Au3Mg2Y (P-3m1, #164) / DFT-r2SCAN / bare conduction-electron plasma energy Ep 4.97 eV / minimum Drude plasma frequency over polarization directions 4.05 eV / energy of the lowest-lying plasmon 11.14 eV / localised surface plasmon Q factor (−ε1/ε2) for 633 nm light 1.5 / solar absorptance αs (opaque) 25 % / visible transmittance T_vis at a film thickness of 10 nm 39 %
Cu7Pd3 (C2/m, #12) / DFT-r2SCAN / bare conduction-electron plasma energy Ep 6.26 eV / minimum Drude plasma frequency over polarization directions 5.81 eV / localised surface plasmon Q factor (−ε1/ε2) for 633 nm light 0.64 / solar absorptance αs (opaque) 32 % / visible transmittance T_vis at a film thickness of 10 nm 29 % / width of the photon-energy range with hyperbolic dispersion 0.00 eV